Ga4HfO8 (C2/m) by DFT-HSE06 → unit cell volume 305.2 Å³, number of formula units Z 2